Simulation summary

| Crystal | Symmetry | System | Theory | Remark | Result |
|---|---|---|---|---|---|
| Ca3Al2N4 | C2/m, #12 | - | r²SCAN | - | average volume of calcium atoms by Bader partitioning 12.7 Å³; average volume of aluminum atoms by Bader partitioning 4.3 Å³; average volume of nitrogen atoms by Bader partitioning 19.9 Å³ |
| Sr8RhPdAu2 | P2/m, #10 | - | r²SCAN | - | elastic constant C11 37.3 GPa; elastic constant C12 16.8 GPa; elastic constant C13 17.3 GPa; elastic constant C22 33.6 GPa; elastic constant C23 19.3 GPa; elastic constant C33 32.4 GPa |
| interface of In0.9375Al0.0625As0.875Sb0.125 with In0.4375Al0.1875Ga0.375As0.6875Sb0.3125, pseudomorphic on GaSb(001) | - | - | HSE06 + spin-orbit coupling | - | conduction band offset of In0.4375Al0.1875Ga0.375As0.6875Sb0.3125 with respect to In0.9375Al0.0625As0.875Sb0.125 0.326 eV; valence band offset of In0.9375Al0.0625As0.875Sb0.125 with respect to In0.4375Al0.1875Ga0.375As0.6875Sb0.3125 -0.116 eV; calculated bandgap of In0.9375Al0.0625As0.875Sb0.125 0.250 eV; calculated bandgap of In0.4375Al0.1875Ga0.375As0.6875Sb0.3125 0.461 eV |
| rutile SnO2 | P42/mnm, #136 | F-N pair (F_O–N_O) | HSE06 | - | μ_spin(q = +1) 1 μB; μ_spin(q = 0) 0 μB |
| C16H15BrCl3NO2 | P-1, #2 | - | r²SCAN+rVV10 shifted to the HSE06 gap | - | refractive index n at 21° from [100] (λ = 589 nm) 1.68; refractive index for 589 nm light polarised at an angle of 40° to the b-axis 1.84; principal index of refraction at λ = 589 nm with vibration direction 33° from c 1.94 |
| Mo(110) deposited on corundum-structured In2O3(0001) | - | - | r²SCAN+rVV10 | - | metal–substrate distance 1.96 Å |
| CaBO2(OH) | P21/c, #14 | - | r²SCAN | - | phonon free energy at 50 K 132 meV atom⁻¹; phonon free energy at 100 K 131 meV atom⁻¹; phonon free energy at 200 K 124 meV atom⁻¹; phonon free energy at 298 K 112 meV atom⁻¹; phonon free energy at 600 K 49 meV atom⁻¹; phonon free energy at 1000 K -82 meV atom⁻¹ |
| Co2PtNi2 | - | (001) film, ~8 Å thick ({110} of the parent tetragonal lattice) | HISS | doubtful: the run may have ended in a false, metastable or unconverged electronic or spin state | average DOS within approximately ±0.2 eV of the Fermi level 0.248 states/eV per atom; spin polarization ratio near the Fermi energy -14.27 %; highest spin moment of any atom 2.347 μB |
| TaNb2W3 | P4/mmm | - | r²SCAN+SOC | - | volume 17 Å3/atom |
| SrCo(AsO4)(OH) | P212121, #19 | - | r²SCAN+U | - | G 44.8 GPa; modulus of elasticity in tension 115 GPa; transverse contraction ratio 0.28; ρ 4.72 g/cm3; bulk modulus B 87.6 GPa; universal elastic anisotropy index 0.23 |
| Na3Ca2YbBiSb2 | Amm2 | - | HSE06 | - | calculated VBM–CBM gap 1.1 eV |
| Cs3LiU2Se6 | C2/m | - | r²SCAN+rVV10 | - | magnetic moment per atom 0.3 μB per atom |
| Ga7P6As | R3m | - | r²SCAN | - | conduction-band effective mass 0.31 mₑ |
| Co2N | Pnnm | (121) surface | r²SCAN | - | E_vac − EF 4.5 eV |
| LaZnSbS | R-3m, #166 | temperature: 300 K | r²SCAN+rVV10 | - | cubic force at classical thermal amplitudes (% of harmonic) 22; percent 4-phonon contribution to τ⁻¹ of heat-carrying phonons 8; coherences' conductivity κC as a percentage of total lattice thermal conductivity 4 |
| CoU2O6 | P321, #150 | - | r²SCAN+U | - | formation energy -3.0 eV atom⁻¹ |